Computed values

GeSe3Sn2 in P-3m1, No. 164 by DFT (PBE) -> unit cell volume (Z = 1) 155.5 Å³, volume per atom 25.92 Å³
BeFe3Ge2Ti3 in P-62m, No. 189 by DFT (r2SCAN) -> unit cell volume 119.7 Å³, number of formula units Z 1
Ir3Ni in R-3m, No. 166 by DFT (r2SCAN) (remark: doubtful) -> unit cell volume (hexagonal axes) 161.4 Å³, number of atoms in the cell 12, volume per atom 13.45 Å³
tolbachite (copper(II) chloride) in C2/m, No. 12 by DFT (LDA) -> unit cell volume (6 atoms) 117.0 Å³
Li3La3InSi2 in P-62m by DFT (r2SCAN) -> unit cell volume 225.3 Å³, number of atoms in the cell 9
Pd5Sr in F-43m, No. 216 by HISS -> unit cell volume (24 atoms) 434.9 Å³
K2PdI6 in P4/mnc by r2SCAN+rVV10 -> unit cell volume (Z = 2) 657.0 Å³
natrotantite (Na2O11Ta4) by MS2 -> unit cell volume (hexagonal axes) 1220 Å³, number of atoms in the cell 102
cobalt phosphoselenide (CoPSe) in Pca21, No. 29 by DFT (PBEsol) -> unit cell volume 168.4 Å³, number of formula units Z 4
BiS3Sb in Pmn21, No. 31 by r2SCAN+rVV10 -> unit cell volume 499.0 Å³, number of atoms in the cell 20, volume per atom 24.95 Å³
C7H3ClN2O2 in P-1, No. 2 by rVV10 -> unit cell volume 362.3 Å³, number of atoms in the cell 30
Ba2O7Ta2 in Immm, No. 71 by DFT (r2SCAN) -> unit cell volume (Z = 4) 656.0 Å³